| Compound | Symmetry | Case | Theory | Remark | Result |
|---|---|---|---|---|---|
| tetragonal YMn2GeSi(100) slab | I4mm | 7.7-Å-thick slab | GGA-PBEsol | - | surface energy 2.14 J/m2 |
| orthorhombic Li2InBS3 | Pnma | - | r2SCAN+rVV10 | - | theoretical least direct gap 1.92 eV; theoretical band gap with spin-orbit coupling 1.66 eV |
| trigonal BiZrNbO6 | P-31c | - | r²SCAN | has imaginary modes | electronic permittivity 5.59; refractive index 2.37; birefringence 0.120; reflectance below the gap 0.165; electronic polarisability 17.9 Å³ per formula unit; highest polar longitudinal frequency 694 cm-1 |
| La2Cu3Zn2 | C2/m | - | r²SCAN | - | interband ε2 (0.5 eV) 103; interband ε2 (0.75 eV) 63; interband ε2 (1 eV) 43; interband ε2 (1.25 eV) 32; interband ε2 (1.5 eV) 23; interband ε2 (2 eV) 15 |
| tetragonal C16H6O10Ti2 | I4122 | - | r2SCAN+rVV10 | - | volume 20.1 Å³/atom |
| tetragonal In2GaAl3As6 | P-4m2 | with the lattice vectors of In2GaAl3Sb6 | HSE06 | - | theoretical band gap 0.00 eV |
| monoclinic LiPbF5 | C2/c | - | r²SCAN | - | density 4.81 g/cm³; energy above competing phases 35 meV/atom; cohesive energy 3.65 eV/atom |
| Sc2Ti3Sn4 | P21/c | - | r²SCAN | - | resistivity times mean free path along worst axis 41.3 ×10⁻¹⁶ Ω m²; spin polarisation of current 10 % |
| orthorhombic Mo4Cu3Pt | Fmm2 | - | SevenNet-l3i5 (machine-learned potential) | - | volume 14.2 Å³/atom |
| Cs2HgPdCl6 | I4/mmm | electrons | HSE06 with spin–orbit coupling | - | Seebeck coefficient at 900 K (doping 1e+18 per cm³) -704 μV/K; Seebeck coefficient at 900 K (doping 1e+19 per cm³) -505 μV/K; Seebeck coefficient at 900 K (doping 1e+20 per cm³) -309 μV/K; Seebeck coefficient at 900 K (doping 1e+21 per cm³) -129 μV/K |
| hexagonal YGaO3 | P63cm | - | r²SCAN | - | elastic constant (C11) 239 GPa; elastic constant (C12) 111 GPa; elastic constant (C13) 145 GPa; elastic constant (C33) 317 GPa; elastic constant (C44) 110 GPa |
| orthorhombic Y3RuPt2InSn2 | Amm2 | - | r²SCAN | - | unscreened plasma energy of free electrons 3.30 eV; least unscreened plasma energy over polarisations 2.78 eV; lowest plasmon 14.73 eV; sunlight absorbed by an opaque piece 51 %; daylight through a 10 nm film 22 %; width of hyperbolic range 0.00 eV |
| cubic Sr2Si | Fm-3m | -1.6% biaxial strain in the (001) plane | HSE06 | - | theoretical smallest direct gap 0.651 eV |
| tetragonal La2RhCu3Ge4 | P-4m2 | - | r²SCAN | - | reflectance (450 nm) 49 %; reflectance (550 nm) 52 %; reflectance (633 nm) 52 %; reflectance (650 nm) 52 % |
| rhombohedral AgSn4Se8 | R-3m | - | r2SCAN+rVV10 | - | nearest neighbours (Sn–Se) 2.73 Å; nearest neighbours (Ag–Se) 2.75 Å |
| cubic K2CaMgH6 | Fm-3m | - | r2SCAN shifted to the HSE06 gap | - | refractive index at long wavelengths 1.71; electronic permittivity 2.94; refractive index at 589 nm 1.76; Abbe number 24; onset of direct absorption at 1 per μm 4.68 eV; theoretical onset above band gap 0.32 eV |